DFT results

At the DFT-r2SCAN level, Zr3GaO (space group Cmcm) shows a shear modulus of 77 GPa and a Young's modulus of 199 GPa.
At the r²SCAN+DMFT at 600 K with a fixed double counting, paramagnetic level, Ti4AlN2 (space group Cmcm) shows a paramagnet's gap by DMFT of 0.0 eV, a mass enhancement by DMFT of 1.17, a largest instantaneous local moment along one axis by DMFT of 1.56 μB and a paramagnet's largest lasting local moment along one axis by DMFT of 0.10 μB.
At the DFT-HSE06 level, Sr vacancy in rock-salt SrO (space group Fm-3m) shows a transition level above valence band (-1/-2) of 0.88 eV and a transition level below conduction band (-1/-2) of 3.92 eV.
According to DFT-r2SCAN, Ca4PtAu2 (space group R-3m) has a states at the Fermi level of 0.57 per eV per atom.
At the revM06 level, CuAgZnSnS4 (space group P21) (remark: doubtful: it includes the strain energy of another functional's geometry) shows an energy of mixing from Cu2ZnSnS4 and Ag2ZnSnS4 in the Pmc21 structure of 3.345 meV/atom.
According to DFT-r2SCAN, CaIrO3 (space group R-3) has a mean Bader basin volume (Ca) of 11.8 Å³, a mean Bader basin volume (Ir) of 12.9 Å³ and a mean Bader basin volume (O) of 12.8 Å³.
According to r²SCAN shifted to the HSE06 gap, Na2Lu3(TeO3)4I3 (space group P2/c) has an onset of direct absorption at 1 per μm of 3.24 eV, a theoretical onset above band gap of 0.18 eV, an onset of direct absorption at 10 per μm of 3.69 eV, a direct absorption at 589 nm of 0.00 per μm and an efficiency of an ideal solar cell 0.5 μm thick by direct absorption of 2.4 %.
At the DFT-r2SCAN level, BaGa4 (space group I4/mmm) shows a mean interband ε2 from 800 to 2500 nm of 29.
According to r²SCAN+U, AlVSbO6 (space group P42nm) (at 600 K) has a frequency below which heat is carried (50%) of 94 cm-1 and a frequency below which heat is carried (90%) of 320 cm-1.
According to r²SCAN+rVV10 and r²SCAN, CdBeTe2 (space group I-42d) (remark: signs depend on the cell's orientation) has a piezoelectric strain coefficient (d14) of 1.4 pC/N and a piezoelectric strain coefficient (d36) of -0.7 pC/N.
Experiment gives K2MnF4 (I4/mmm) a density of 3 g/cm³ (K2NiF4 type, pycnometry). According to r²SCAN+U, K2MnF4 (space group I4/mmm) has a shear modulus of 21.8 GPa, a Young's modulus of 57.0 GPa, a Poisson ratio of 0.30, a density of 3.02 g/cm³, a hydrostatic bulk modulus of 48.6 GPa and a universal anisotropy index of 0.51.
At the DFT-r2SCAN level, Ag2HfS3 (space group Cmce) shows an electrons per atom (filled shells, Ag 4d) of 9.8, a band centre from the valence band top (filled shells, Ag 4d) of -3.54 eV, an electrons per atom (filled shells, Hf 5d) of 2.6, an electrons per atom (filled shells, S 3p) of 4.8 and a band centre from the valence band top (filled shells, S 3p) of -3.13 eV.
According to r²SCAN with HSE06 band edges, a lithium dopant on a magnesium site (Li_Mg) in olivine-type Mg2GeSe4 (crystallographic site 4c, frac. coords. [0.23, 0.25, 0.5]) has a transition level above valence band (+1/0) of 0.33 eV, a transition level below conduction band (+1/0) of 2.10 eV, a transition level above valence band (0/-1) of 0.40 eV and a transition level below conduction band (0/-1) of 2.03 eV.
According to DFT-r2SCAN, the (10-12) surface of HfN (space group P63/mmc) has a surface energy of 2.07 J/m².
According to DFT-r2SCAN, Al4Zr2C5 (space group R-3m) (+1% axial strain in the [1-100] direction) has a lattice constant a of 3.364 Å, a lattice constant c of 40.94 Å, a density of 4.379 g/cm³, a mean distance to the nearest neighbour of 2.091 Å, a shortest distance from Al to its first shell of neighbours of 1.935 Å and a longest distance from Al to its first shell of neighbours of 2.155 Å.
According to DFT-PBEsol, FeCoPt2 (110) (space group Pmmm) (6.5-Å-thick slab) has a surface energy of 2.05 J/m².
According to DFT-r2SCAN, V5P3 (space group P63/mcm) has a lattice constant a of 6.913 Å and a lattice constant c of 4.778 Å.
At the r²SCAN with HSE06 band edges level, a nitrogen dopant on a selenium site (N_Se) in Cu2HgSnSeS3 (space group Cm) (optimal growth conditions for forming the defect) shows a formation energy with Fermi level at valence band top (charge 0) of 3.50 eV and a formation energy with Fermi level at valence band top (charge -1) of 3.55 eV.
According to DFT-r2SCAN, FeCo2Ge4 (space group C2/m) has an elastic constant (C11) of 248 GPa, an elastic constant (C12) of 74.4 GPa, an elastic constant (C13) of 56.5 GPa, an elastic constant (C22) of 197 GPa, an elastic constant (C23) of 80.6 GPa and an elastic constant (C33) of 268 GPa.
At the DFT-r2SCAN level, MgLiCuSnS4 (space group I-4) (+3% (001) biaxial strain) (remark: without LO-TO splitting) shows a highest zone-center phonon of 367 cm⁻¹.
According to DFT-r2SCAN, Pd6BAs2 (space group P21/c) has a formation energy of -0.26 eV per atom.
At the r²SCAN with HSE06 band edges level, a fluorine dopant on an oxygen site (F_O) in argutite (GeO2) (remark: further charges may be stable) shows a transition level above valence band (+1/0) of 3.71 eV and a transition level below conduction band (+1/0) of 0.02 eV.
According to DFT-r2SCAN, Zr3Ti3Sn2Si (space group P-62m) (remark: metallic, and in good metals electrons carry most of the heat) has a bulk over shear modulus of 1.77, a longitudinal sound speed of 5.76 km/s, a transverse sound speed of 3.27 km/s, a mean sound speed of 3.64 km/s, a Debye temperature of 400 K and a minimum lattice thermal conductivity of 0.93 W/(m K).
At the DFT-r2SCAN level, Y5RhIr4 (space group P4/mmm) shows an electrons per atom (filled shells, Y 4d) of 2.1, a band centre from the Fermi level (filled shells, Y 4d) of -2.85 eV, an electrons per atom (filled shells, Rh 4d) of 8.5, a band centre from the Fermi level (filled shells, Rh 4d) of -2.42 eV, an electrons per atom (filled shells, Ir 5d) of 8.1 and a band centre from the Fermi level (filled shells, Ir 5d) of -2.62 eV.
At the DFT-r2SCAN level, CsYW2O8 (space group P-3m1) shows a hole mass (in the ab plane) of 4.6 m_e and a hole mass (along c) of 4.2 m_e.
At the r²SCAN+rVV10 level, Mg3Te2Se (space group Cc) (at a temperature of 300 K) shows a lattice thermal conductivity of 8.6 W/(m K), an isotopically pure lattice thermal conductivity of 8.9 W/(m K), a lattice thermal conductivity in 100 nm grains of 4.1 W/(m K), a lattice thermal diffusivity of 6.8 mm²/s, an isochoric heat capacity of 1.26 MJ/(m³ K) and a heat capacity weighted anharmonic linewidth percent of frequency of 0.77.
At the DFT-HSE06 level, Sm3GaO6 (space group Cmc21) shows a static dielectric constant of 14.0.
According to DFT-r2SCAN, Ba2AlGa3O8 (space group P1) has a formation energy of -2.66 eV per atom.
At the r²SCAN+rVV10 level, Ba2CaYTe4 (space group P2/m) shows a bulk modulus of 42 GPa.
According to DFT-r2SCAN, BaCeTcN4 (space group P21/m) has a magnetic moment of 0.00 μB per atom.
At the DFT-r2SCAN level, Ti3Nb4Mo2 (space group C2/m) shows a reflectance (450 nm) of 56 %, a reflectance (550 nm) of 60 %, a reflectance (633 nm) of 62 % and a reflectance (650 nm) of 62 %.
According to DFT-r2SCAN, PuB4 (space group P4/mbm) has a resistivity times mean free path along worst axis of 162 ×10⁻¹⁶ Ω m².